Calculated properties

When the (100) surface of Ba3Hf2O7 in I4/mmm is calculated with DFT-r2SCAN, the E_ads of N2 (this calculation's functional) is -0.24 eV, the E_ads of NH3 (this calculation's functional) is -0.94 eV and the N2 adsorption energy minus NH3 adsorption energy with the DFT functional chosen for this attempt is 0.70 eV.